First-principles data

Q: What does HSE06+D3(BJ) give for ZrV2S5Te in P3m1 (remark: another spin order may be lower)?
A: The total magnetic moment is 2.00 μB per formula unit.

Q: What does DFT-PBE give for CaCsCl3 in Cmcm?
A: The total spin moment per formula unit is 0.00 μB.

Q: What does DFT-r2SCAN give for Ga5Ca3 in Cmcm?
A: The net magnetic moment per formula unit is 0.00 μB.

Task: estimate the DFT-HSE06 result for GaScO3 in P63cm.
Answer: net magnetic moment per formula unit 0.00 μB

Task: estimate the DFT-r2SCAN result for SnZrCl6 in P31c.
Answer: net magnetic moment 0.00 μB per formula unit

Q: What does DFT-PBEsol give for La4CON2 in I4/mmm (remark: the magnetic order is undecided)?
A: The total magnetic moment is 0.57 μB/formula unit.

Q: What does DFT-r2SCAN give for V2Ta2BaO11 in Cm?
A: The magnetic moment per formula unit is 0.00 μB.

Task: estimate the DFT-r2SCAN result for AgLiBr2 in P-4m2.
Answer: magnetic moment per formula unit 0.00 μB

Q: What does r2SCAN+rVV10 give for CdSbP in C2?
A: The net magnetic moment is 0.00 μB per formula unit.

Q: What does DFT-r2SCAN give for Nb15K4O24 in C2/m?
A: The net magnetic moment is 0.00 μB/formula unit.

Task: estimate the DFT-r2SCAN result for Sc2VIr5B2 in P4/mbm.
Answer: net magnetic moment 0.00 μB per formula unit

Q: What does r2SCAN+rVV10 give for BiK3O4 in P2/c?
A: The net magnetic moment is 0.00 μB per formula unit.